DFT results

With r2SCAN, we obtain for NbPt3Zn2 in P4/mmm a real part ε_1 of the complex permittivity for 633 nm light of -5.8 and an ε″(633 nm) of 23.
Calculations on chalcopyrite magnesium silicon arsenide with r²SCAN shifted to the HSE06 gap yield a refractive index in the long-wavelength limit of 2.93, an optical dielectric constant of 8.60, a refractive index at 589 nm of 3.31, a long-wavelength Δn of 0.031, a Δn at 589 nm of 0.085 and a photon energy hν at the 1 per micron onset of direct absorption of 2.58 eV.
Calculations on molybdenum on the chromium site (Mo_Cr) in BaCrO4 (barium chromate) in I41/a, no. 88 (1 in 10) with HSE06 yield a computed largest gap near E_F of 4.259 eV and a computed energy separation between the highest filled and lowest empty states of 4.259 eV. In experiments on undoped BaCrO4 (Pnma), the band gap is 2.63 eV.
Calculations on the Ga1 Rh3(111) surface in Pm-3m, no. 221 (10.9 Å film) with r2SCAN yield a surface energy of 1.65 J m⁻².
With HSE06, we obtain for Sr6SnPbNF in F-43m a formation energy per atom of -1.21 eV/atom.
Calculations on Au1 Mg1 O2 in Cmmm, no. 65 with r2SCAN yield a product of resistivity and electron mean free path along the least favourable axis of 236 ×10⁻¹⁶ Ω m².
Calculations on nitrogen on the sulfur site (N_S) in Al5 As3 S3 in Pmm2, no. 25 (site 2h at 0.5 0.34 0.27) with r²SCAN with HSE06 band edges (remark: further charges may be stable) yield a zero-phonon transition energy for electron capture by the q = 0 defect of 1.67 eV, a structural relaxation energy after a defect of charge 0 captures an electron of 0.76 eV, an average phonon energy for electron capture in charge state 0 of 39 meV, a lower limit of the Huang-Rhys parameter for electron capture at q = 0 of 19.8, a classical electron capture barrier for charge state 0 of 0.27 eV and a luminescence peak if a centre of charge 0 captures an electron radiatively of 0.90 eV.
With r²SCAN+U shifted to the HSE06 gap, we obtain for CmV(PO4)2 in C2, no. 5 a photon energy hν at the 1 per micron onset of direct absorption of 4.87 eV, a computed blueshift of the absorption onset from the bandgap of 1.40 eV, a photon energy hν at the 10 per micron onset of direct absorption of 5.10 eV, an α at 589 nm (direct transitions only) of 0.00 per μm and an ideal PCE at 0.5 μm absorber thickness (direct transitions only) of 0.2 %.